Computed values

PtCu3 [I4132], (111) surface, slab: large; r2SCAN; adsorption energy of H2O by r2SCAN: -0.47 eV; adsorption energy of NH3 by r2SCAN: -0.91 eV; adsorption energy of H2O less that of NH3 by r2SCAN: 0.44 eV